{"formula": "orthorhombic GdBi3O4Cl4", "sg": "Pmm2", "xc": "r²SCAN+rVV10", "energy above hull (E_hull) [meV atom⁻¹]": 0.0, "crystal binding energy relative to isolated atoms [eV atom⁻¹]": 4.38, "theoretical density [g/cm³]": 7.48, "ΔE_f with SOC [eV atom⁻¹]": -1.885}
{"formula": "rhombohedral YCu3Te3", "sg": "R-3", "xc": "r2SCAN", "energy above hull (E_hull) [meV atom⁻¹]": 45, "crystal binding energy relative to isolated atoms [eV atom⁻¹]": 3.84, "theoretical density [g/cm³]": 6.58, "ΔE_f with SOC [eV atom⁻¹]": -0.599, "experimental value": "YCu3Te3 (trigonal, P-3): density = 6.3 g/cm³ (X-ray)"}
{"formula": "cubic Na6MnI2Br6", "sg": "Fm-3m", "xc": "r²SCAN+U+rVV10", "energy above hull (E_hull) [meV atom⁻¹]": 33, "theoretical density [g/cm³]": 3.50, "ΔE_f with SOC [eV atom⁻¹]": -1.570}
{"formula": "cubic LiEu2(CN2)I3", "sg": "Fd-3m", "xc": "r2SCAN", "energy above hull (E_hull) [meV atom⁻¹]": 0.0, "crystal binding energy relative to isolated atoms [eV atom⁻¹]": 4.37, "theoretical density [g/cm³]": 5.54, "ΔE_f with SOC [eV atom⁻¹]": -1.370}
{"formula": "monoclinic NaAgMg2Br6", "sg": "C2/c", "xc": "r²SCAN+rVV10", "energy above hull (E_hull) [meV atom⁻¹]": 77, "crystal binding energy relative to isolated atoms [eV atom⁻¹]": 3.08, "theoretical density [g/cm³]": 3.76}
{"formula": "tetragonal AgCuZnSnSe4", "sg": "I-4", "xc": "r²SCAN+rVV10", "energy above hull (E_hull) [meV atom⁻¹]": 21, "crystal binding energy relative to isolated atoms [eV atom⁻¹]": 3.33, "theoretical density [g/cm³]": 5.74, "ΔE_f with SOC [eV atom⁻¹]": -0.425}
{"formula": "orthorhombic LaCrGeO5", "sg": "Pbam", "xc": "r²SCAN+U", "energy above hull (E_hull) [meV atom⁻¹]": 0.0, "theoretical density [g/cm³]": 5.96}
{"formula": "cubic AgIF6", "sg": "Fm-3m", "xc": "r2SCAN", "energy above hull (E_hull) [meV atom⁻¹]": 85, "crystal binding energy relative to isolated atoms [eV atom⁻¹]": 2.64, "theoretical density [g/cm³]": 3.39, "ΔE_f with SOC [eV atom⁻¹]": -1.456}
{"formula": "monoclinic Cs3KTh2Te6", "sg": "C2/m", "xc": "r²SCAN+rVV10", "energy above hull (E_hull) [meV atom⁻¹]": 13, "crystal binding energy relative to isolated atoms [eV atom⁻¹]": 4.04, "theoretical density [g/cm³]": 5.32, "ΔE_f with SOC [eV atom⁻¹]": -1.451}
{"formula": "NaAu(IO3)4", "sg": "P21/c", "xc": "r2SCAN", "energy above hull (E_hull) [meV atom⁻¹]": 0.0, "crystal binding energy relative to isolated atoms [eV atom⁻¹]": 2.86, "theoretical density [g/cm³]": 5.56, "ΔE_f with SOC [eV atom⁻¹]": -0.430}
{"formula": "triclinic RaPuO4(OH)·H2O", "sg": "P-1", "xc": "r²SCAN+U", "energy above hull (E_hull) [meV atom⁻¹]": 14, "theoretical density [g/cm³]": 6.35}
{"formula": "orthorhombic SnSe", "sg": "Cmcm", "xc": "r²SCAN+rVV10", "energy above hull (E_hull) [meV atom⁻¹]": 128, "crystal binding energy relative to isolated atoms [eV atom⁻¹]": 3.43, "theoretical density [g/cm³]": 4.91, "ΔE_f with SOC [eV atom⁻¹]": -0.341, "experimental value": "SnSe (Pnma): cohesive energy = 619 kJ/mol (heats of formation), density = 6.179 g/cm³ (273 K), formation enthalpy = -21.5 kcal/mol (298 K)"}
{"formula": "tetragonal Mn3O2F4", "sg": "P42/mnm", "xc": "r²SCAN+U", "energy above hull (E_hull) [meV atom⁻¹]": 30, "theoretical density [g/cm³]": 4.25}
{"formula": "triclinic C14H13N3O2", "sg": "P-1", "xc": "r²SCAN+rVV10", "energy above hull (E_hull) [meV atom⁻¹]": 232, "crystal binding energy relative to isolated atoms [eV atom⁻¹]": 5.06, "theoretical density [g/cm³]": 1.40}
{"formula": "Pt2SnS6", "sg": "C2/m", "xc": "r²SCAN+rVV10", "energy above hull (E_hull) [meV atom⁻¹]": 0.0, "crystal binding energy relative to isolated atoms [eV atom⁻¹]": 4.28, "theoretical density [g/cm³]": 6.27, "ΔE_f with SOC [eV atom⁻¹]": -0.487}
{"formula": "triclinic C9H12O4", "sg": "P-1", "xc": "r²SCAN+rVV10", "energy above hull (E_hull) [meV atom⁻¹]": 150, "crystal binding energy relative to isolated atoms [eV atom⁻¹]": 4.77, "theoretical density [g/cm³]": 1.42}
{"formula": "KAuS5", "sg": "Ibam", "xc": "r2SCAN", "energy above hull (E_hull) [meV atom⁻¹]": 0.0, "crystal binding energy relative to isolated atoms [eV atom⁻¹]": 3.13, "theoretical density [g/cm³]": 3.67, "ΔE_f with SOC [eV atom⁻¹]": -0.405}
{"formula": "monoclinic Li3BiMnO6", "sg": "C2", "xc": "r²SCAN+U", "energy above hull (E_hull) [meV atom⁻¹]": 70, "theoretical density [g/cm³]": 5.42, "ΔE_f with SOC [eV atom⁻¹]": -1.738}
{"formula": "monoclinic Ni2MnS6", "sg": "C2/m", "xc": "r²SCAN+rVV10", "energy above hull (E_hull) [meV atom⁻¹]": 96, "crystal binding energy relative to isolated atoms [eV atom⁻¹]": 4.00, "theoretical density [g/cm³]": 3.82}
{"formula": "monoclinic K3GdBr6", "sg": "C2", "xc": "r²SCAN+rVV10", "energy above hull (E_hull) [meV atom⁻¹]": 60, "crystal binding energy relative to isolated atoms [eV atom⁻¹]": 3.61, "theoretical density [g/cm³]": 3.24}
{"formula": "tetragonal LuAlO3", "sg": "I4/mcm", "xc": "r2SCAN", "energy above hull (E_hull) [meV atom⁻¹]": 100, "crystal binding energy relative to isolated atoms [eV atom⁻¹]": 6.81, "theoretical density [g/cm³]": 8.47, "experimental value": "LuAlO3 (perovskite, Pnma): density = 8.3 g/cm³ (single crystal, Ce-activated)"}
{"formula": "monoclinic Li2NpTe3", "sg": "C2/m", "xc": "r²SCAN+rVV10", "energy above hull (E_hull) [meV atom⁻¹]": 76, "crystal binding energy relative to isolated atoms [eV atom⁻¹]": 3.73, "theoretical density [g/cm³]": 6.25, "ΔE_f with SOC [eV atom⁻¹]": -1.107}
{"formula": "orthorhombic NaScSiO4", "sg": "Pnma", "xc": "r2SCAN", "energy above hull (E_hull) [meV atom⁻¹]": 0.0, "crystal binding energy relative to isolated atoms [eV atom⁻¹]": 6.19, "theoretical density [g/cm³]": 3.25}
{"formula": "Ba3SmRu2O9", "sg": "P63/mmc", "xc": "r2SCAN", "remark": "4f levels left out", "energy above hull (E_hull) [meV atom⁻¹]": 0.0, "theoretical density [g/cm³]": 6.71, "net magnetisation without the 4f contribution [μB per formula unit]": 0.00}
{"formula": "monoclinic Tl2Ag2HfSe4", "sg": "C2/m", "xc": "r²SCAN+rVV10", "energy above hull (E_hull) [meV atom⁻¹]": 22, "crystal binding energy relative to isolated atoms [eV atom⁻¹]": 3.88, "theoretical density [g/cm³]": 8.35, "ΔE_f with SOC [eV atom⁻¹]": -0.672}
{"formula": "tetragonal CeZn11", "sg": "I41/amd", "xc": "r2SCAN", "energy above hull (E_hull) [meV atom⁻¹]": 0.0, "crystal binding energy relative to isolated atoms [eV atom⁻¹]": 1.93, "theoretical density [g/cm³]": 7.63, "experimental value": "density = 7.32 g/cm³ (BaCd11 type, X-ray density, X-ray powder diffraction)"}
{"formula": "AgHfTeO6", "sg": "C2/c", "xc": "r2SCAN", "energy above hull (E_hull) [meV atom⁻¹]": 80, "crystal binding energy relative to isolated atoms [eV atom⁻¹]": 4.84, "theoretical density [g/cm³]": 7.09, "ΔE_f with SOC [eV atom⁻¹]": -1.662}
{"formula": "monoclinic Ca2GdOsO6", "sg": "C2/m", "xc": "r2SCAN", "energy above hull (E_hull) [meV atom⁻¹]": 47, "crystal binding energy relative to isolated atoms [eV atom⁻¹]": 6.00, "theoretical density [g/cm³]": 6.55, "ΔE_f with SOC [eV atom⁻¹]": -2.670}
{"formula": "trigonal CsNaTiBr6", "sg": "P312", "xc": "r²SCAN+rVV10", "energy above hull (E_hull) [meV atom⁻¹]": 83, "crystal binding energy relative to isolated atoms [eV atom⁻¹]": 3.32, "theoretical density [g/cm³]": 3.34}
{"formula": "monoclinic CsLiSnO3", "sg": "P21/m", "xc": "r2SCAN", "energy above hull (E_hull) [meV atom⁻¹]": 48, "crystal binding energy relative to isolated atoms [eV atom⁻¹]": 4.20, "theoretical density [g/cm³]": 5.38, "ΔE_f with SOC [eV atom⁻¹]": -1.855}
{"formula": "tetragonal Hg2SiTe4", "sg": "I-42m", "xc": "r²SCAN+rVV10", "energy above hull (E_hull) [meV atom⁻¹]": 18, "crystal binding energy relative to isolated atoms [eV atom⁻¹]": 2.46, "theoretical density [g/cm³]": 6.64, "ΔE_f with SOC [eV atom⁻¹]": -0.136}
{"formula": "RbAgCdTe2", "sg": "I-4m2", "xc": "r²SCAN+rVV10", "energy above hull (E_hull) [meV atom⁻¹]": 0.0, "crystal binding energy relative to isolated atoms [eV atom⁻¹]": 2.75, "theoretical density [g/cm³]": 5.90, "ΔE_f with SOC [eV atom⁻¹]": -0.676}